AgHF2 (space group Amm2, No. 38) / r2SCAN meta-GGA / conventional cell volume: 103.5 Å³ / number of atoms in the cell: 8
Na2O8IBr (space group I-4m2, No. 119) / DFT-LDA / conventional cell volume: 346.1 Å³ / number of atoms in the cell: 24 / volume per atom: 14.42 Å³
FeMn2CrN (space group P4/mmm, No. 123) / r2SCAN meta-GGA / conventional cell volume (5 atoms): 60.30 Å³ / volume per atom: 12.06 Å³
ZrLu2O5 (space group Cmcm, No. 63) / PET-OMat-S (machine-learned potential) / conventional cell volume: 480.6 Å³ / number of formula units Z: 4
Zn3CdO4 (space group R-3m, No. 166) / PBEsol+U / conventional cell volume (hexagonal axes): 251.6 Å³ / number of formula units Z: 3
Pb2SnO4 (space group Pmc21, No. 26) / DFT (PBEsol) / conventional cell volume: 505.6 Å³ / number of formula units Z: 4 / volume per atom: 18.06 Å³
Ca2PdCuN2 (space group Pmmm) / r2SCAN meta-GGA / conventional cell volume (Z = 1): 95.27 Å³
La3P2 (space group C2/m, No. 12) / HSE12 / conventional cell volume (10 atoms): 320.7 Å³
GaFe8Hf3 (space group P3m1, No. 156) / r2SCAN meta-GGA / conventional cell volume (12 atoms): 168.2 Å³
RuSe2 (space group Pa-3, No. 205) / r2SCAN meta-GGA / conventional cell volume: 212.9 Å³ / number of atoms in the cell: 12
Ga3InP4 (space group Amm2, No. 38) / GFN1-xTB (tight binding) / conventional cell volume: 370.6 Å³ / number of formula units Z: 2
VCsCl6 (space group C2/m, No. 12) / HISS / conventional cell volume (16 atoms): 521.7 Å³
Al2CuCo (space group P4/mmm, No. 123) / r2SCAN meta-GGA / conventional cell volume: 48.66 Å³ / number of formula units Z: 1 / volume per atom: 12.16 Å³
ZnCa3O (space group Pm-3m, No. 221) / BEEF-vdW / conventional cell volume (5 atoms): 115.6 Å³
MoIr2CrO10 (space group P1, No. 1) / r2SCAN meta-GGA / conventional cell volume: 148.8 Å³ / number of formula units Z: 1
LiH (space group R3m, No. 160) / rev-vdW-DF2 / conventional cell volume (hexagonal axes): 99.00 Å³ / number of formula units Z: 6
BaCr5S8 (space group C2/m) / r2SCAN meta-GGA / conventional cell volume (Z = 2): 516.9 Å³
AlB2P2Sb (space group P3m1, No. 156) / PET-OMAD-S (machine-learned potential) / conventional cell volume (6 atoms): 99.04 Å³
Sr2CoGeO6 (space group I4/mmm) / r2SCAN+U / conventional cell volume: 228.2 Å³ / number of formula units Z: 2 / volume per atom: 11.41 Å³
Ba2CoNiN2 (space group Pmmm) / HSE06 hybrid DFT (remark: doubtful) / conventional cell volume: 115.5 Å³ / number of formula units Z: 1
Hg4BeSe4Te (space group Imm2) / DFT (PBEsol) / conventional cell volume: 545.1 Å³ / number of formula units Z: 2
HfAg2Ba2S5 (space group P-1, No. 2) / DFT (PBEsol) / conventional cell volume (Z = 1): 228.8 Å³
ZrHfO4 (space group Cmmm, No. 65) / DFT-LDA / conventional cell volume (12 atoms): 147.7 Å³
AlGaIn2Sb3As (space group Pmm2, No. 25) / PET-OMat-S (machine-learned potential) / conventional cell volume (8 atoms): 252.1 Å³
MnRb2Cl5 (space group Cmcm, No. 63) / r2SCAN+U / conventional cell volume (32 atoms): 980.8 Å³
Sn3Cu2Ni6Pd (space group P-3m1, No. 164) / PET-MAD-S 1.6 (machine-learned potential) / conventional cell volume (Z = 1): 159.2 Å³
Mg4CuGaO6 (space group P2/m) / DFT (PBEsol) / conventional cell volume: 115.1 Å³ / number of formula units Z: 1
cubic GaAs / DFT (PBE) / conventional cell volume: 190.8 Å³ / number of atoms in the cell: 8
Ba4SbI2Cl3 (space group Cm, No. 8) / HSE06 hybrid DFT / conventional cell volume (20 atoms): 892.4 Å³ / volume per atom: 44.62 Å³
NaBGeO4 (space group I-4, No. 82) / HSE06 hybrid DFT / conventional cell volume: 160.6 Å³ / number of formula units Z: 2
VNb4Ta3 (space group P4/mmm, No. 123) / r2SCAN meta-GGA / conventional cell volume (8 atoms): 141.0 Å³
Ag3CuS2 (space group I41/amd) / r2SCAN0 / conventional cell volume: 897.6 Å³ / number of atoms in the cell: 48 / volume per atom: 18.70 Å³